Calculated properties

formula	space group	method	DOS(EF) [per eV per atom]
Zr₅CSb₃	P6₃/mcm, #193	DFT (r2SCAN)	0.69
Fe₂IrAl	F4̄3m, #216	DFT (r2SCAN)	0.68
NiPt₃Zn₂	P4/mmm, #123	DFT (r2SCAN)	0.42
Sc₃RhPt₂	Cmmm, #65	DFT (r2SCAN)	0.58
AuZr₄S₈	F4̄3m, #216	DFT (r2SCAN)	0.31
MnAl₂	Pnma, #62	DFT (r2SCAN)	0.37
SrAu₄Ga₈Si	P4mm, #99	DFT (r2SCAN)	0.31
Sc₆Bi₃As₂Te	C2/m, #12	DFT (r2SCAN)	0.28
Ca₃AuSb	P2₁/m, #11	r2SCAN+rVV10	0.34
LaNbPO	P4/nmm, #129	DFT (r2SCAN)	0.47
Hf₃Zr₃FeTe₂	P6̄2m, #189	DFT (r2SCAN)	0.57
Sc₃Ir₄Zn	R3̄m, #166	DFT (r2SCAN)	0.36
InSn₂Se₃	Immm, #71	r2SCAN+rVV10	0.23
Sr3Pd6Ga2	Im-3m	DFT (r2SCAN)	0.41
Mg₄GaSn₄	I4/mmm, #139	DFT (r2SCAN)	0.43
Zr6IrGe2	P-62m	DFT (r2SCAN)	1.11